When LiPr2(CN2)2F3 [C2/c] is calculated with DFT (r2SCAN), the highest polar longitudinal optical phonon frequency is 2197 cm-1.